β-Ca(BH₄)₂ (space group P4₂/m, #84) by r2SCAN → minimum boron–hydrogen bond distance d_min 1.21 angstrom, minimum calcium–hydrogen bond distance d_min 2.28 angstrom
Ca2Pd2AgAu5 (space group P4/mbm) by r2SCAN → Pd 4d PDOS per atom integrated over occupied states 9.6, DOS-weighted average of E − EF over occupied Pd 4d states -2.86 eV, Ag 4d PDOS per atom integrated over occupied states 9.9, DOS-weighted average of E − EF over occupied Ag 4d states -4.54 eV, Au 5d PDOS per atom integrated over occupied states 9.8, DOS-weighted average of E − EF over occupied Au 5d states -4.49 eV
BaAl₂TiO₆ (space group R32, #155) by WC (remark: doubtful: it includes the strain energy of another functional's geometry) → formation energy per atom -2.9 eV/atom
DyAu2Al2 (space group P4/nmm) by r2SCAN → imaginary part of the interband dielectric function at 3 eV 8.8, imaginary part of the interband dielectric function at 5 eV 7.6
ordered CdTe₀.₅Se₀.₅ (space group R3m, #160) by r2SCAN + spin-orbit coupling (remark: The undoped crystal's own electrons and holes change the coefficient by 10 μV/K or more up to 10¹⁸ per cm³ at 600 K and up to 10¹⁹ at 900 K, and the second set's often at heavier doping and lower temperature too. Those values, of which some even have their sign reversed, hang on the gap, and on giving electrons and holes the same relaxation time. r2SCAN usually makes a gap too narrow. HSE06 gives these bands a gap of 0.77 eV) → undoped electrical conductivity over relaxation time along the a axis at 300 K 0.00026 ×10¹⁸ per Ω m s, undoped electrical conductivity over relaxation time along the a axis at 600 K 0.044 ×10¹⁸ per Ω m s, undoped electrical conductivity over relaxation time along the a axis at 900 K 0.31 ×10¹⁸ per Ω m s, undoped electrical conductivity over relaxation time along the c axis at 300 K 0.00019 ×10¹⁸ per Ω m s, undoped electrical conductivity over relaxation time along the c axis at 600 K 0.034 ×10¹⁸ per Ω m s, undoped electrical conductivity over relaxation time along the c axis at 900 K 0.24 ×10¹⁸ per Ω m s
CsTi₅Te₈ (space group C2/m, #12) by r2SCAN+rVV10 → net spin magnetisation including spin-orbit coupling 3.09 μB per formula unit
YLuO₃ (space group R32, #155), on the lattice of YScO3 by r2SCAN → mean nearest-neighbour distance 2.152 angstrom, average distance from the Lu site to its 6 nearest neighbors 2.194 angstrom
La₂YbNbO₆ (space group P2₁/c, #14) by r2SCAN → La magnetic moment 0.03 μB, Yb magnetic moment -0.11 μB, Nb magnetic moment 0.46 μB
Cu₆TeSe₂ (space group C2/c, #15) by r2SCAN → Cu 3d PDOS per atom integrated over occupied states 9.8, centre of gravity of the occupied Cu 3d states with respect to the top of the valence band -2.88 eV, Te 5s PDOS per atom integrated over occupied states 1.8, centre of gravity of the occupied Te 5s states with respect to the top of the valence band -11.88 eV, Te 5p PDOS per atom integrated over occupied states 4.6, centre of gravity of the occupied Te 5p states with respect to the top of the valence band -3.58 eV
ScPtCu2 (space group I4/mmm) by r2SCAN → imaginary part of the interband dielectric function at 3 eV 21, imaginary part of the interband dielectric function at 5 eV 9.0
LaBiCu₂O₂Se₂ (space group P4mm, #99), point defect F_Se, site 1b at 0.5 0.5 0.82, in the growth that favours it most by r2SCAN with HSE06 band edges → midgap formation energy 1.47 eV
Cs₂Mo₃O₉(TeO₃) (space group P6₃, #173) by r2SCAN → ΔE_hull 0.0 meV/atom, E_coh 5.07 eV/atom, density ρ 4.94 g cm⁻³, formation enthalpy with spin-orbit coupling -2.037 eV/atom